Computed values

| Compound | Symmetry | Case | Theory | Remark | Result |
|---|---|---|---|---|---|
| Ca3YB24 | Cmmm | - | r²SCAN | - | plasma energy 3.09 eV; v_F,rms 8.41 ×10⁵ m/s; electrical resistivity times electron MFP 43.5 ×10⁻¹⁶ Ω m²; minimum plasma energy ħω_p 2.31 eV; maximum plasma frequency 3.42 eV; resistivity × MFP along the best axis 35.4 ×10⁻¹⁶ Ω m² |
| BaLu2O4 | Pnma, No. 62 | Vac_O center, 4c site (0.07, 0.25, 0.57), most favorable growth conditions for this defect | r²SCAN with HSE06 band edges | further charges may be stable | defect formation energy of the +2 charge state for E_F at the valence band edge -5.68 eV; defect formation energy of the +1 charge state for E_F at the valence band edge -2.73 eV; defect formation energy of the 0 charge state for E_F at the valence band edge 1.32 eV |
| Y3Zr2N4 | C2/m, No. 12 | - | r²SCAN, from the optical spectrum | - | intraband plasma energy ħω_p 2.74 eV |
| Na2HgSe2 | I4/mmm, No. 139 | - | HSE06 | - | calculated lowest direct bandgap 2.36 eV; calculated E_g (with SOC) 1.85 eV; calculated minimum direct band gap with spin-orbit coupling 2.24 eV |
| Cr2NiCu | P4/mmm, No. 123 | - | GGA-PBEsol | - | E_form 0.2 eV/atom |
| InAl2SnSe6 | C2/c, No. 15 | - | r²SCAN+rVV10 | - | occupation n_5s per In atom 1.0; E_F-referenced center of mass of the occupied In 5s partial DOS -6.68 eV; occupation n_5p per In atom 1.6; occupation n_3p per Al atom 1.7; occupation n_5s per Sn atom 1.6; E_F-referenced center of mass of the occupied Sn 5s partial DOS -6.68 eV |
| KBa2RuNb2O9 | P2/m, No. 10 | - | r²SCAN | - | incompressibility 180 GPa |
| MoCrB2 | I-4m2, No. 119 | - | r²SCAN | - | plasma energy 2.32 eV; v_F,rms 2.58 ×10⁵ m/s; electrical resistivity times electron MFP 26.0 ×10⁻¹⁶ Ω m²; minimum plasma energy ħω_p 2.06 eV; maximum plasma frequency 2.44 eV; resistivity × MFP along the best axis 23.4 ×10⁻¹⁶ Ω m² |